At the TM level, the (110) surface of CaYPt2 [Fm-3m] (12.1 Å film) shows a vacuum work function of 3.1 eV.
In experiments on unstrained SiC (2H, P63mc), the band gap is 3.3 eV (298 K, indirect, approximate). At the SCAN+rVV10 level, 2H-carborundum [P6$_3$mc, hexagonal] (+2.4% uniaxial strain along [1-100]) shows a computed electronic band gap of 2.6 eV.
At the r2SCAN+rVV10 level, C$_5$H$_3$CuIN$_3$S [P2$_1$/c, monoclinic] shows a m*$_h$,b of 2.6 m0 and a hole effective mass along the c axis of 3.9 m0.
At the PBEsol level, ordered Rb₀.₅Na₀.₅ZnSb [No. 164] shows a lowest zone-center optical phonon frequency (negative if imaginary) of 42.65 1/cm.
According to r2SCAN, Al$_3$AgMg$_2$ [P6$_3$/mmc, hexagonal] has a plasma frequency ω$_p$ of 5.53 eV, a square root of the mean-square Fermi velocity of 7.73 ×10⁵ m/s, a λ × ρ$_0$ of 13.4 ×10⁻¹⁶ Ω m², a minimum plasma frequency of 4.23 eV, a max. plasma freq. of 6.08 eV and a ρ$_{0λ}$ along the best axis of 11.4 ×10⁻¹⁶ Ω m².
At the PET-OMat-S (machine-learned potential) level, ZnSc$_2$ [Cmcm, orthorhombic] shows a lowest zone-center optical phonon frequency (negative if imaginary) of 52.47 1/cm.
According to r2SCAN, ZnCu$_4$Sc$_5$ [P4/mmm, tetragonal] has a C$_{11}$ of 138 GPa, a C$_{12}$ of 69.2 GPa, a C$_{13}$ of 71.7 GPa, a C$_{33}$ of 135 GPa, a C$_{44}$ of 57.0 GPa and a C$_{66}$ of 56.4 GPa.
At the r2SCAN+U level, NiV$_2$P$_3$O$_{12}$ [P-1, triclinic] shows a shear modulus of 59.0 GPa, a tensile modulus of 157 GPa, a Poisson's ratio of 0.33, a density of 3.48 g/cm3, a K of 149 GPa and a universal anisotropy index A^U of 0.27.
At the HSE06+BSE level, TaGaCaO$_5$ [C2/c, monoclinic] shows an E$_b$ (lowest direct exciton) of 0.656 eV and a n(589 nm) with excitonic effects of 2.088.
At the r2SCAN+rVV10 with HSE06 band edges level, the BeO(11-20)/Er$_2$O$_2$Se(0001) heterointerface (remark: 4f levels left out) shows a valence band offset E$_v$(film) − E$_v$(substrate) of -3.19 eV and a conduction band offset E$_c$(film) − E$_c$(substrate) of 3.43 eV.
Experimentally, CeC2 (I4/mmm) has a = 3.878, c = 6.473 Å (tetragonal). At the optB86b-vdW level, tetragonal CeC2 [I4/mmm] shows a lattice constant a of 3.743 angstrom and a unit-cell edge length c of 6.304 angstrom.
At the r2SCAN+U level, Mn$_2$MgF$_6$ [R-3, rhombohedral] shows a specific heat at constant volume at 298 K of 0.771 J g⁻¹ K⁻¹.
At the r2SCAN+rVV10 level, ZrInAuTe$_3$ [P2$_1$/m, monoclinic] shows a Bader volume averaged over Au sites of 23.1 Å³, a Bader volume averaged over In sites of 27.6 Å³, a Bader volume averaged over Zr sites of 14.8 Å³ and a Bader volume averaged over Te sites of 35.4 Å³.
According to r2SCAN, Sc4IrAl12 [Im-3m] has a 3d orbital population per Sc atom (occupied states) of 2.1, a scandium 3d band centre (filled states only, Fermi level at zero) of -1.95 eV, a 5d orbital population per Ir atom (occupied states) of 8.3, an iridium 5d band centre (filled states only, Fermi level at zero) of -3.52 eV, a 3p orbital population per Al atom (occupied states) of 2.2 and an aluminum 3p band centre (filled states only, Fermi level at zero) of -3.53 eV.
According to HSE06, v$_\text{Ag}$ in AuAgO$_2$ [P2$_1$/c, monoclinic] has a trap level E$_t$ − E$_v$ (0/−) of 0.12 eV and a trap depth E$_c$ − E$_t$ (0/−) of 1.69 eV.
According to r2SCAN+rVV10, Sn$_2$CuAs$_3$ [Cc, monoclinic] has a copper phonon band centre of 144 1/cm, a tin phonon band centre of 130 1/cm and an arsenic phonon band centre of 169 1/cm.